Simulation summary

formula & symmetry & method & result \\
\hline
hexagonal KBeSb & P-6m2, #187 & HSEsol & unit-cell volume (Z = 1) 81.25 Å³ \\
trigonal Y2InN3 & P-3m1, #164 & DFT-PBE & unit-cell volume (12 atoms) 169.9 Å³ \\